{"compound": "stannite-type CuZn2InSe4", "method": "r2SCAN", "rms displacement at 298 K (Cu, c) [Å]": 0.128, "rms displacement at 298 K (Cu, perpendicular to c) [Å]": 0.133, "rms displacement at 298 K (Zn, c) [Å]": 0.116, "rms displacement at 298 K (Zn, perpendicular to c) [Å]": 0.116, "rms displacement at 298 K (In, c) [Å]": 0.106, "rms displacement at 298 K (In, perpendicular to c) [Å]": 0.108}